DFT results

[HSE06+D3] Mg2TeI2 (R3m): unit cell volume (hexagonal axes) = 876.6 Å³, number of formula units Z = 6